First-principles data

Compound  Symmetry  Method  Convex hull distance ΔE_hull [meV/atom]  Cohesive energy per atom [eV atom⁻¹]  DOS at E_F [per eV per atom]  Sommerfeld parameter γ from the bare DOS at E_F [mJ/(mol K²)]  Theoretical density [g/cc]
Mg3Cu2AgIn3  P-62m  DFT-r2SCAN  83  2.61  0.30  6.48  6.39